Co5 Hf6 Ru1 in Immm was studied in r²SCAN, where its ruthenium site moment equals 0.26 Bohr magnetons.
Within r²SCAN, Cr1 In2 Ni9 in P4/mmm is found to have a plasma frequency of 2.71 eV, an rms electron group velocity at E$_F$ of 1.96 ×10⁵ m/s, a figure of merit ρ$_{0λ}$ of 18.1 ×10⁻¹⁶ Ω m², a minimum plasma frequency of 2.23 eV, a max. plasma freq. of 2.92 eV and a ρ × λ (best axis) of 15.5 ×10⁻¹⁶ Ω m².
Within HSE, Cu$_{\mathrm{Ge}}$ in monoclinic Cu$_2$GeS$_3$ in Cc (remark: further charges may be stable) is found to have a (−/2−) charge transition level above the VBM of 0.88 eV and a (−/2−) charge transition level below the CBM of 0.31 eV.
Within SevenNet-0 (machine-learned potential), Hf2 Li1 O6 Ti1 in I4/m (remark: without LO-TO splitting) is found to have a highest phonon wavenumber at q = 0 (without LO–TO splitting) of 988 cm^-1.